Computed values

compound & symmetry & functional & result \\
\hline
cubic Hf-Mo compound HfMo2 & Fd-3m, no. 227 & rev-vdW-DF2 & volume of the conventional unit cell (Z = 8) 426.7 Å³; volume per atom 17.78 Å³ \\
orthorhombic Mg2Na4Se3S & Fmm2, no. 42 & PBEsol+D3(BJ) & unit cell volume (40 atoms) 1032 Å³; volume per atom 25.80 Å³ \\
L12 Pd3Cu & - & PET-OMAD-S (machine-learned potential) & volume of the unit cell 55.24 Å³; number of atoms in the cell 4; volume per atom 13.81 Å³ \\
monoclinic strontium indium arsenide (Sr3In2As4) & C2/m, no. 12 & DFT (PBEsol) & unit cell volume (Z = 2) 529.1 Å³ \\
tetragonal Ir-Cu-Ag compound IrCu2Ag & P4/mmm, no. 123 & r2SCAN meta-GGA & unit cell volume 54.68 Å³; number of formula units Z 1 \\
AgCl & Pm-3m & DFT (PBEsol) & unit cell volume 36.90 Å³; number of atoms in the cell 2 \\
LuBiS2I2 & Pmmn & r2SCAN+D4 & unit cell volume 415.9 Å³; number of formula units Z 2 \\
trigonal indium gallium aluminum nitride (In3GaAl2N6) & P3m1, no. 156 & PET-OMat-S (machine-learned potential) & conventional cell volume 161.6 Å³; number of atoms in the cell 12; volume per atom 13.47 Å³ \\
cubic Ta-Cr compound TaCr2 & Fd-3m, no. 227 & DFT (PBEsol) & cell volume V 322.0 Å³; number of atoms in the cell 24; volume per atom 13.42 Å³ \\
tetragonal Ta-Ru-Al compound TaRu4Al3 & P4/mmm, no. 123 & PET-OMAD-S (machine-learned potential) & conventional cell volume (Z = 1) 109.8 Å³ \\
monoclinic barium lutetium hafnium oxide (Ba15LuHf16O48) & Cm, no. 8 & r2SCAN0 & cell volume (160 atoms) 2298 Å³; volume per atom 14.36 Å³ \\
rhombohedral hafnium tin oxide (Hf3SnO8) & R-3m, no. 166 & PET-OMat-S (machine-learned potential) & cell volume (hexagonal axes) 396.4 Å³; number of atoms in the cell 36 \\
Pt7FeNi8 & Fmmm & DFT (PBE) & unit-cell volume 845.4 Å³; number of formula units Z 4 \\
tetragonal strontium aluminum protactinium oxide (Sr2AlPaO6) & I4/m, no. 87 & DFT (PBE) & volume of the unit cell 272.2 Å³; number of atoms in the cell 20 \\
tetragonal V-Ga compound V2Ga5 & P4/mbm, no. 127 & DFT (PBE) & unit cell volume (14 atoms) 216.7 Å³ \\
monoclinic Co-Ag-Ru compound Co2Ag3Ru & P2/m, no. 10 & DFT-LDA & unit cell volume (Z = 1) 82.75 Å³ \\